DFT results

Crystal  Space group  Case  Method  Result
TiMnTe4  No. 12  +0.8% biaxial strain in the (100) plane  rev-vdW-DF2  DOS within ~0.2 eV of EF 0.625 states/eV per atom; near-EF spin polarization 11.57 %; largest local spin magnetic moment μ_spin 3.001 Bohr magnetons; energy relative to the unstrained structure 0.465 meV atom⁻¹; mean biaxial stress (tension positive) 0.356 GPa
V2MoGe6  No. 21  -  WC  DOS within ~0.2 eV of EF 0.529 states/eV per atom
HfCrSi  Pnma  (010) surface, 3.4 Å film  r²SCAN  DOS within ~0.2 eV of EF 0.476 states/eV per atom
Y6C2NTe3(010) surface  No. 12  16.9 Å film  SOGGA  DOS within ~0.2 eV of EF 0.348 states/eV per atom
PtCu2Al2  No. 8  -  r²SCAN  DOS within ~0.2 eV of EF 0.251 states/eV per atom; free-carrier plasma energy averaged over all directions 6.058 eV; directionally averaged resistivity–mean free path product 12.33 10⁻¹⁶ Ω m²
CsBiN  No. 12  -  PBEsol  DOS within ~0.2 eV of EF 0.536 states/eV per atom; shear modulus (VRH average) 5.67 GPa; Young's modulus E in the Hill approximation 14.43 GPa; ν_VRH 0.271; aggregate compressional wave velocity VP 1.854 km/s; polycrystalline transverse sound velocity 1.039 km/s
MgPt2Al  No. 123  +1% uniaxial strain along [001], other dimensions held  r²SCAN  DOS within ~0.2 eV of EF 0.261 states/eV per atom; ⟨vF⟩ 7.992 10⁵ m/s; energy relative to the unstrained structure 1.014 meV atom⁻¹; σ_uniaxial (tensile > 0) 2.204 GPa
CaGaSiN  P4/nmm  -  MS-PBEl  DOS within ~0.2 eV of EF 0.159 states/eV per atom
Mn2B(010) surface  No. 70  3.5 Å film  HSE06  DOS within ~0.2 eV of EF 0.303 states/eV per atom; near-EF spin polarization -19.17 %; largest local spin magnetic moment μ_spin 3.735 Bohr magnetons
IrO2  P42/mnm  -3% uniaxial strain along [001]  HSEsol+SOC  DOS within ~0.2 eV of EF 0.219 states/eV per atom
Fe6CoGe  No. 123  -  LDA  DOS within ~0.2 eV of EF 0.950 states/eV per atom; near-EF spin polarization -18.79 %; largest local spin magnetic moment μ_spin 2.313 Bohr magnetons
C15b MgCu4Sn  -  +1% biaxial strain in the (001) plane  PBEsol  DOS within ~0.2 eV of EF 0.154 states/eV per atom; energy relative to the unstrained structure 1.717 meV atom⁻¹; mean biaxial stress (tension positive) 1.919 GPa